Simulation summary

BSe (space group R-3m)
functional: r²SCAN+rVV10
enthalpy of formation: -0.22 eV per atom

YZn3Mn4O12 (space group Im-3)
functional: r²SCAN+U
enthalpy of formation: -2.07 eV per atom

NiIr3Sb8 (space group P2/m)
functional: r²SCAN
enthalpy of formation: -0.34 eV per atom

Cs3NaCu2Cl6 (space group P-3m1)
functional: r²SCAN+rVV10
enthalpy of formation: -1.66 eV per atom